Simulation summary

According to MS1, Ta3Cr (space group P4/mmm, no. 123) has a DOS near EF (about ±0.2 eV) of 1.157 states/eV per atom and an avg. Fermi velocity vF of 4.469 10⁵ m/s.
At the optB86b-vdW level, ZrMoGe2Sb2 (space group P4mm, no. 99) shows a DOS near EF (about ±0.2 eV) of 0.429 states/eV per atom.